[MACE-MPA-0 (machine-learned potential)] NiAlCu2 in I-4m2: unit-cell volume (8 atoms) = 95.85 Å³
[DFT-r2SCAN] MnFeSn in Cmcm: unit-cell volume = 191.6 Å³, number of atoms in the cell = 12
[DFT-HSE06] KGaTe2 in Cccm: cell volume = 595.4 Å³, number of formula units Z = 4
[r2SCAN+rVV10] Ba3PtN in P21/c: cell volume V (20 atoms) = 582.2 Å³
[DFT-r2SCAN] Li2HgGeF8 in C2/m: unit-cell volume (24 atoms) = 286.3 Å³
[DFT-r2SCAN] SnGe2Si3N8 in Cc: volume of the unit cell = 672.1 Å³, number of formula units Z = 4
[DFT-PBEsol] SrSiAs2 in I-42d: volume of the conventional unit cell (16 atoms) = 396.2 Å³
[SCAN+rVV10] YPd in Cmcm: conventional cell volume (8 atoms) = 175.6 Å³, volume per atom = 21.95 Å³
[BLYP] rock-salt zirconium(III) nitride: unit cell volume (8 atoms) = 100.5 Å³
[DFT-r2SCAN] Ba2Pd4Ga3Sn in P-4m2: cell volume = 220.3 Å³, number of formula units Z = 1
[PET-MAD-S 1.6 (machine-learned potential)] Cu3Al3N2F6 in P-4m2: unit cell volume = 144.2 Å³, number of atoms in the cell = 14
[DFT-r2SCAN] Mg5Al6O14 in P-1: unit-cell volume = 468.0 Å³, number of atoms in the cell = 50